crystal; space group; case; experiment; method; remark; result
orthorhombic Ta2O5; Cmmm; -; Ta2O5 (phase not stated): band gap = 4.2 eV (300 K); DFT-HSE06; -; computed electronic band gap 3.69 eV
tetragonal InPt5Sc4(101) surface; P4/mmm; half a plane of PtIn termination above ScPt; -; DFT-r2SCAN; -; WF 4.04 eV
Ca2MgAl2Si3O12; P1; holes; -; r²SCAN+SOC; The holes are so heavy that they may hop rather than move in bands, which the calculation assumes; "highest power factor normalised by the relaxation time at 300 K 9.1 ×10¹⁰ W/(m K² s); highest power factor normalised by the relaxation time at 600 K 9.4 ×10¹⁰ W/(m K² s); highest power factor normalised by the relaxation time at 900 K 9.6 ×10¹⁰ W/(m K² s)"
P4S6; P21/m; -; -; r²SCAN+D4; -; B0 11 GPa